{"formula": "KTl3F4", "sg": "No. 6", "xc": "GGA-PBEsol", "conduction-band effective mass [mₑ]": 0.59}